PdLi4H4 [#63] | r²SCAN | mass per unit volume: 2.76 g cm⁻³ | decomposition energy ΔEd (compound minus competing phases): 88 meV/atom | atomisation energy per atom: 2.57 eV atom⁻¹